We ran DFT-r2SCAN on Li2HfSe3 (C2/m) and found that its computed direct band gap is 1.70 eV. We ran DFT-HSE06 on Na3LiBe4F12 (Ia-3) and found that its computed direct band gap is 10.37 eV. We ran DFT-HSE06 on Br4 Mo1 O1 (I4, no. 79) and found that its computed direct band gap is 1.21 eV. We ran DFT-HSE06 on Sr3BN3 (P4/mmm) and found that its computed direct band gap is 1.34 eV. We ran DFT-HSE06 on KLiPtTe2 (P21/m) and found that its computed direct band gap is 1.86 eV. We ran HSE06+D3 on CaMgAsI (R-3m) and found that its computed direct band gap is 3.24 eV and its density ρ is 3.97 g/cc. We ran DFT-HSE06 on Ca1 I2 O8 (P2, no. 3) and found that its computed direct band gap is 3.39 eV. When Ba1 Cd1 O1 Se1 (P6$_3$mc, no. 186) is calculated with DFT-HSE06, the computed direct band gap is 2.66 eV. We ran DFT-r2SCAN on Ba1 I2 O6 (Cm, no. 8) and found that its computed direct band gap is 3.93 eV. When RbLuS2 (R-3m) is calculated with DFT-HSE06, the computed direct band gap is 4.13 eV. When Al1 Te2 Tl1 (P2$_1$/c, no. 14) is calculated with DFT-HSE06, the computed direct band gap is 2.24 eV. We ran DFT-HSE06 on Br1 F1 Hg4 O2 (C2, no. 5) and found that its computed direct band gap is 1.96 eV. We ran r²SCAN+rVV10 on K1 Na2 Sb1 (Fm-3m, no. 225) and found that its computed direct band gap is 1.49 eV. In the lab, it shows a band gap of 1.0 eV (cubic, AlCu2Mn type, p-type). When Al1 Ga1 Sb2 (P-4m2, no. 115) is calculated with HSEsol, the computed direct band gap is 1.24 eV, the density ρ is 4.97 g/cc and the formation energy with respect to competing phases is 4 meV/atom. When Cl2 O1 Si1 (C2/m, no. 12) is calculated with r²SCAN+D4, the computed direct band gap is 6.46 eV. When BaScInSe4 (Pnma) is calculated with DFT-HSE06, the computed direct band gap is 2.14 eV.